[r2SCAN meta-GGA] Sr3Ca5 (space group Cmmm, orthorhombic): total magnetic moment per formula unit = 0.71 μB
[r2SCAN+rVV10] In2GeTe (space group R-3m): total magnetic moment per formula unit = 0.00 μB
[r2SCAN meta-GGA] CuMo6Se8 (space group R-3): total magnetic moment per formula unit = 0.00 μB
[optB88-vdW] UAg2Si2 (space group I4/mmm) (remark: another spin order may be lower): total magnetic moment per formula unit = 2.67 μB
[r2SCAN+rVV10] AuSn5Se4 (space group I4/mmm, tetragonal): total magnetic moment per formula unit = 0.00 μB
[r2SCAN meta-GGA] SrAg2In2 (space group Pnma): total magnetic moment per formula unit = 0.00 μB
[r2SCAN meta-GGA] K2LiNi3O8 (space group R-3m, rhombohedral): total magnetic moment per formula unit = 1.00 μB
[r2SCAN meta-GGA] In2O (space group I4_1/acd, tetragonal): total magnetic moment per formula unit = 0.00 μB
[r2SCAN+U] scheelite-type SrMoO4: total magnetic moment per formula unit = 0.00 μB
[r2SCAN meta-GGA] SrCoGa (space group C2/m, monoclinic): total magnetic moment per formula unit = 1.30 μB
[r2SCAN meta-GGA] CuS2 (space group Pnnm, orthorhombic): total magnetic moment per formula unit = 0.00 μB
[r2SCAN+U] Sr3Mn2HfO9 (space group P-3m1, trigonal): total magnetic moment per formula unit = 0.00 μB
[r2SCAN meta-GGA] CaZr2TiN4 (space group Cmmm, orthorhombic): total magnetic moment per formula unit = 0.00 μB
[r2SCAN+U] Co3Nb(PO4)4 (space group Pm, monoclinic): total magnetic moment per formula unit = 0.00 μB
[r2SCAN+rVV10] PbGe2Se3 (space group Cc, monoclinic): total magnetic moment per formula unit = 0.00 μB
[r2SCAN meta-GGA] kesterite-type Cu2HgGeS4: total magnetic moment per formula unit = 0.00 μB
[vdW-DF] AlVO3 (space group Pm-3m) (remark: another spin order may be lower): total magnetic moment per formula unit = 2.0 μB
[r2SCAN meta-GGA] LaThPd2Si6 (space group P4mm): total magnetic moment per formula unit = 0.00 μB
[r2SCAN meta-GGA] Li2AuAs (space group P3_121, trigonal): total magnetic moment per formula unit = 0.00 μB
[r2SCAN meta-GGA] Fe3S (space group P4/nmm, tetragonal) (remark: the magnetic order is undecided): total magnetic moment per formula unit = 8.13 μB
[r2SCAN+U] MnO (space group P42/mnm): total magnetic moment per formula unit = 0.00 μB
[r2SCAN meta-GGA] BaO (space group P4_2/mmc, tetragonal): total magnetic moment per formula unit = 0.00 μB
[PBE+U] CaFe2Si4O12 (space group C2, monoclinic): total magnetic moment per formula unit = 0.00 μB
[r2SCAN meta-GGA] Sr2LaScO5 (space group Pm, monoclinic): total magnetic moment per formula unit = 0.00 μB